At the r²SCAN + SOC level, Co2Ni2Ir (C2/m) shows a magneto-crystalline anisotropy energy density K_MCA of 9.53 MJ/m³, an E_MAE of 0.86 meV per magnetic atom, a μ₀H_a of 19 T, a magnetic hardness parameter √(K/(μ₀M_s²)) of 2.74, a theoretical maximum energy product of 317 kJ/m³ and a μ₀M_spin of 1.26 T.

At the r²SCAN + SOC level, Zr2TaFe (P4mm) shows a magneto-crystalline anisotropy energy density K_MCA of 0.68 MJ/m³, an E_MAE of 0.32 meV per magnetic atom, a μ₀H_a of 8.4 T, a magnetic hardness parameter √(K/(μ₀M_s²)) of 4.56, a theoretical maximum energy product of 8 kJ/m³ and a μ₀M_spin of 0.20 T.